Computed values

formula; symmetry; functional; smallest principal electron effective mass [m_0]; largest eigenvalue of the electron effective-mass tensor [m_0]; conduction-band density-of-states effective mass [m_0]; electron effective density of states (Nc) at 300 K [per cm³]; hole eff. mass [m_0]; hole effective mass along the lightest direction [m_0]
IrNiSr3O6; R-3c; HSE06; 9.6; 13; 7.0; 4.7e+20; 2.1; 1.2